Simulation summary

double perovskite Cs2NaTbCl6 by r2SCAN+rVV10 and r2SCAN -> electron Frohlich coupling 7.59, hole Frohlich coupling 10.1, mean longitudinal polar phonon 20 meV
Sc2Cr2Ge2C in C2/m by r2SCAN -> electrons per atom (filled shells, Ge 4p) 3.2, band centre from the Fermi level (filled shells, Ge 4p) -3.34 eV, electrons per atom (filled shells, C 2p) 3.4, band centre from the Fermi level (filled shells, C 2p) -3.60 eV
BaTe2F10 in C2/c, n-type carriers by r2SCAN + spin-orbit coupling -> Seebeck coefficient at 300 K (doping 1e+18 per cm³) -601 μV/K, Seebeck coefficient at 300 K (doping 1e+19 per cm³) -404 μV/K, Seebeck coefficient at 300 K (doping 1e+20 per cm³) -213 μV/K, Seebeck coefficient at 300 K (doping 1e+21 per cm³) -56 μV/K
ilmenite-type ZnSnO3 in R-3 by r2SCAN+U -> share of the heat-carrying phonons' scattering that is by four-phonon collisions at 300 K by the Boltzmann equation in r2SCAN+U 13.0 %